Simulation summary

Q: What does r2SCAN meta-GGA give for Au2 Ca3 Sn3 (Cmcm)?
A: The Bader partial charge averaged over Ca sites is 1.40 e, the Bader partial charge averaged over Au sites is -1.32 e and the Bader partial charge averaged over Sn sites is -0.52 e.